{"compound": "tetragonal ZrTi2Ga4", "space_group": "I4/mmm", "method": "r2SCAN meta-GGA", "rms displacement along one axis at 0 K (Zr) [Å]": 0.039, "rms displacement along one axis at 0 K (Ti) [Å]": 0.041, "rms displacement along one axis at 0 K (Ga) [Å]": 0.042}
{"compound": "tetragonal BaIr2B2", "space_group": "I4/mmm", "method": "r2SCAN meta-GGA", "rms displacement along one axis at 0 K (Ba) [Å]": 0.039, "rms displacement along one axis at 0 K (Ir) [Å]": 0.027, "rms displacement along one axis at 0 K (B) [Å]": 0.059}
{"compound": "antiperovskite Mn4N", "space_group": "Pm-3m", "method": "r2SCAN meta-GGA", "rms displacement along one axis at 0 K (Mn) [Å]": 0.043, "rms displacement along one axis at 0 K (N) [Å]": 0.050}
{"compound": "nitratine (nitrate of soda)", "method": "r2SCAN meta-GGA", "rms displacement along one axis at 0 K (Na) [Å]": 0.069, "rms displacement along one axis at 0 K (N) [Å]": 0.060, "rms displacement along one axis at 0 K (O) [Å]": 0.076}
{"compound": "matlockite-type barium bromide fluoride", "method": "r2SCAN+rVV10", "rms displacement along one axis at 0 K (Ba) [Å]": 0.038, "rms displacement along one axis at 0 K (Br) [Å]": 0.049, "rms displacement along one axis at 0 K (F) [Å]": 0.066}
{"compound": "orthorhombic Ba2ZnSnS5", "space_group": "Cmc2_1", "method": "r2SCAN+rVV10", "rms displacement along one axis at 0 K (Ba) [Å]": 0.041, "rms displacement along one axis at 0 K (Zn) [Å]": 0.050, "rms displacement along one axis at 0 K (Sn) [Å]": 0.039, "rms displacement along one axis at 0 K (S) [Å]": 0.054}
{"compound": "tetragonal BiCrWO6", "space_group": "P4_2nm", "method": "r2SCAN+U", "rms displacement along one axis at 0 K (Bi) [Å]": 0.031, "rms displacement along one axis at 0 K (Cr) [Å]": 0.037, "rms displacement along one axis at 0 K (W) [Å]": 0.026, "rms displacement along one axis at 0 K (O) [Å]": 0.057}
{"compound": "wurtzite cobaltous oxide", "method": "r2SCAN+U", "rms displacement along one axis at 0 K (Co) [Å]": 0.044, "rms displacement along one axis at 0 K (O) [Å]": 0.056}